DFT results

Q: What does TM give for Cs3La3TeS5 (Cm)?
A: The mixing energy relative to CsLaTe2 and CsLaS2 in the R3m structure is 13.99 meV per atom.